crystal & symmetry & method & remark & result \\
\hline
cubic CaIn & Pm-3m, cubic & r2SCAN & - & phonon energy below which half of the resistivity at 77 K lies 4.8 meV \\
pyrochlore Er2Sn2O7 & - & a search for surface states (r²SCAN) & may differ on a face or cut of like energy; a learned potential puts a cut that couldn't be used 0.37 J/m² lower; 4f levels left out & theoretical reach of empty surface states into the gap 1.81 eV; theoretical reach of filled surface states into the gap 1.03 eV; theoretical part of the gap that surface states fill 2.85 eV \\